Calculated properties

## Au1 Se2 Tl1 (I-4m2)
optB88-vdW results
unit cell volume (Z = 2): 214.2 Å³